Simulation summary

r2SCAN meta-GGA gives orthorhombic BCr a cell volume of 66.16 Å³, a number of atoms in the cell of 8 and a volume per atom of 8.270 Å³.